Calculated properties

[r2SCAN] Ni₅Sc₄Ti in Cmmm: magnetic moment per formula unit = 0.00 μB
[r2SCAN+rVV10] GaITe in P3m1: total spin moment per formula unit = 0.00 μB
[PBEsol] Bi₂O₆RuSc in R3 (remark: another spin order may be lower): total magnetic moment = 1.0 μB/formula unit
[r2SCAN] CoGe₂Ni₃Si₂ in Pmn2₁: total spin moment = 0.00 μB/formula unit
[r2SCAN] F₄OTlV in P4: magnetic moment per formula unit = 0.00 μB
[r2SCAN] CaNbPd₆ in Fm3̄m: magnetic moment = 0.00 μB per formula unit
[r2SCAN] Ni₅O₁₉Sr₁₀ in Immm (remark: the magnetic order is undecided): net moment per formula unit = 2.83 μB
[r2SCAN] Be₃F₉RbZn in P6̄c2: total magnetization per formula unit = 0.00 μB
[PBEsol] AcAg₂As₄La in Cm: magnetic moment per formula unit = 0.00 μB
[r2SCAN] Pd2Pt9Ag in P4/mmm: magnetic moment = 1.26 μB/formula unit
[r2SCAN] cubic perovskite SRO (remark: not the ground state): net moment per formula unit = 2.24 μB
[r2SCAN] AlRu₂Y₂ in I4/mmm: net moment = 0.00 μB/formula unit
[HSEsol] AgCrS₂ (silver chromium disulfide) in R3m (remark: other calculations of this phase find no net moment): total magnetic moment = 3.0 μB per formula unit
[r2SCAN+rVV10] AsCa₂Ir in Amm2: total spin moment = 0.00 μB per formula unit
[r2SCAN+rVV10] HfZr2Se4 in Pnnm: total spin moment = 0.00 μB per formula unit
[HSE06] Al₂MgN₄Si in Pc: total spin moment = 0.00 μB/formula unit
[PBEsol] B2 CoFe in Pm3̄m: net magnetic moment = 4.47 μB/formula unit
[PBEsol] Fe13Si2 in C2/m: total magnetic moment = 25.04 μB per formula unit
[r2SCAN] Pt₄SiSr₂ in I4̄: magnetic moment per formula unit = 0.00 μB
[r2SCAN+rVV10] KAg2AsSe4 in I-42m: total magnetic moment = 0.00 μB per formula unit
[HSEsol] NaLuS₂ (sodium lutetium sulfide) in R3̄m: net moment per formula unit = 0.00 μB
[PBEsol] Fe2Pt3Al in Cmmm: magnetic moment per formula unit = 6.49 μB
[r2SCAN] Ra₂Sn in Pnma: net magnetic moment = 0.00 μB/formula unit
[r2SCAN] TaRu3 in Pm-3m: total magnetic moment = 0.00 μB per formula unit
[r2SCAN] AgAl₂GaP₂S₂ in Pmc2₁: net magnetic moment = 0.00 μB/formula unit
[PBEsol] Co₃Si in I4/mmm (remark: another spin order may be lower): net magnetic moment = 3.70 μB/formula unit
[OFR2] trigonal Cr₅S₆ (remark: not the ground state): total magnetic moment = 17.51 μB per formula unit
[r2SCAN+rVV10] NdSb₃Se₆ in P2₁/m (remark: 4f moments left out): total magnetic moment = 0.00 μB per formula unit
[r2SCAN] Co4PtNi in P6/mmm: total magnetic moment per formula unit = 9.13 μB
[r2SCAN] Co₅Ge₄Ir₂Ni in Fmm2 (remark: another spin order may be lower): magnetic moment = 6.91 μB per formula unit
[PBE] F₇MnTlZr in Cmcm: magnetic moment per formula unit = 0.00 μB
[r2SCAN+D4] GePaTe in P4/nmm: total magnetic moment = 0.00 μB per formula unit